Zr8O3N2 (space group C2/m); linear response in r²SCAN; λ: 0.33
LaIrPdGe2 (space group P4/nmm, #129); linear response in r²SCAN; λ: 0.70